Computed values

Cs4P2Zn [R-3m, #166] by HSE06 => unit cell volume (hexagonal axes, 21 atoms) 917.3 Å³, volume per atom 43.68 Å³
Ga7P5As2 [R3m] by r2SCAN+D3(BJ)-ATM+SOC => volume of the unit cell (hexagonal axes, Z = 3) 870.0 Å³
AlBHO9P2Rb [P21/c, #14] by r2SCAN => volume of the conventional unit cell 714.0 Å³, number of formula units Z 4, volume per atom 11.90 Å³
Ag2BeO4Si [I-4, #82] by PBEsol => unit-cell volume (Z = 2) 175.8 Å³